Calculated properties

When the (100) surface of Rb2AuCuTe2 (space group C2/m) (8.0 Å film) is calculated with HSE06+BSE, the electron–hole binding energy of the lowest direct excitonic state is 1.006 eV and the energy of the lowest optically active exciton is 1.319 eV.

We ran HSE06+BSE on MgLa2HfO6 (space group R-3, #148) (remark: doubtful) and found that its electron–hole binding energy of the lowest direct excitonic state is 0.669 eV, its energy of the lowest optically active exciton is 5.774 eV and its n_BSE(589 nm) is 2.126.

When Ba2CN2BrI (space group P1, #1) is calculated with evGW0+BSE, the electron–hole binding energy of the lowest direct excitonic state is 0.989 eV and the n_BSE(589 nm) is 1.928.

When Rb2HfBr6 (space group Fm-3m, #225) (lattice parameters set to Rb2HfCl6 values) is calculated with HSE06+BSE, the electron–hole binding energy of the lowest direct excitonic state is 1.008 eV, the energy of the lowest optically active exciton is 3.550 eV and the n_BSE(589 nm) is 2.174.

When Li2HfF6 (space group P-31m, #162) is calculated with G0W0+BSE, the electron–hole binding energy of the lowest direct excitonic state is 3.282 eV, the energy of the lowest optically active exciton is 9.943 eV and the n_BSE(589 nm) is 1.491.

When SrSnN2O8 (space group C2/m, #12) is calculated with G0W0+BSE, the electron–hole binding energy of the lowest direct excitonic state is 0.962 eV and the n_BSE(589 nm) is 1.809.

When CBrAs (space group R3m, #160) ((0001) biaxial strain, ε = -1.5%) is calculated with HSE06+BSE, the electron–hole binding energy of the lowest direct excitonic state is 2.551 eV and the energy of the lowest optically active exciton is 3.275 eV.

When LaH2Br (space group R-3m, #166) (under 1.5 GPa) is calculated with HSE06+BSE (remark: doubtful), the electron–hole binding energy of the lowest direct excitonic state is 0.506 eV, the energy of the lowest optically active exciton is 3.231 eV and the n_BSE(589 nm) is 2.369.

We ran HSE06+BSE on AlB2N3 (space group P63mc, #186) and found that its electron–hole binding energy of the lowest direct excitonic state is 0.390 eV, its energy of the lowest optically active exciton is 6.175 eV and its n_BSE(589 nm) is 2.188.

We ran HSE06+BSE on a two-dimensional (2D) nanosheet of SiP (space group R-3m, #166) (number of layers: 1) and found that its electron–hole binding energy of the lowest direct excitonic state is 0.523 eV and its energy of the lowest optically active exciton is 2.617 eV.

We ran HSE06+BSE on BaZrF6 (space group Fm-3m) and found that its electron–hole binding energy of the lowest direct excitonic state is 3.874 eV, its energy of the lowest optically active exciton is 6.316 eV, its absorption edge at α = 10 μm⁻¹ is 6.701 eV, its optical reflectivity at a wavelength of 589 nm is 3.350 % and its optical constant n at 589 nm is 1.448.

When h-BN (space group P63/mmc, #194) (under 2 GPa) is calculated with HSE06+BSE, the electron–hole binding energy of the lowest direct excitonic state is 0.676 eV, the energy of the lowest optically active exciton is 5.259 eV and the n_BSE(589 nm) is 2.210. Experiment gives BN (3-coordinated, P63/mmc) at ambient pressure a refractive index of 1.952 (at 589 nm, mean over crystal directions). Experiment gives BN (hexagonal, P63/mmc) at ambient pressure an exciton binding energy of 130 meV.